Simulation summary

r2SCAN run on ZnBe2Te3 (space group P63mc) finished: net moment = 0.00 μB/atom
r2SCAN run on C15 HfFe2 (space group Fd-3m, No. 227) finished: absorption of a small sphere in water (400 to 700 nm) = 13 μm²/μm³, absorption of a small sphere in water (700 to 1350 nm) = 3.6 μm²/μm³
HSE06 + SOC run on In2SeS (space group P3m1) finished: undoped conductivity over relaxation time (600 K) = 0.00015 ×10¹⁸ per Ω m s, undoped conductivity over relaxation time (900 K) = 0.0081 ×10¹⁸ per Ω m s
r2SCAN+rVV10 and r2SCAN run on SbP5 (space group Cm) finished: electron Frohlich coupling = 0.104, electron polaron binding = 1.6 meV, hole Frohlich coupling = 0.142, hole polaron binding = 2.3 meV, hole polaron mass = 1.4 m_e, mean longitudinal polar phonon = 16 meV